We ran r2SCAN+rVV10 on amorphous Sn53Ga26In21 oxide (remark: a learned potential made the glass) and found that its density is 6.356 g/cm³, its Young's modulus is 117.638 GPa, its mean coordination of the cations is 5.560, its mean bond length is 2.049 Å and its formation energy is -1.815 eV/atom.
We ran DFT (r2SCAN) on Mg₂HfV (P4/nmm) and found that its density is 5.74 g/cm³, its energy above competing phases is 14 meV/atom, its cohesive energy is 3.60 eV/atom and its states at Fermi level is 0.63 per eV per atom.